- orthorhombic AgCuCoSn (space group Pmmm, #47): PBEsol+DMFT electronic heat capacity coefficient γ 10.104 mJ/(mol K²)
- triclinic Mo₂O₂IBr₃ (space group P1, #1): PBEsol+DMFT electronic heat capacity coefficient γ 38.056 mJ/(mol K²)
- monoclinic Co₂NiPtCu₆ (space group Pm, #6): PBEsol+DMFT electronic heat capacity coefficient γ 92.78 mJ/(mol K²)
- cubic ZrCo₂Zn (space group Fm3̄m, #225): PBEsol+DMFT electronic heat capacity coefficient γ 3.212 mJ/(mol K²)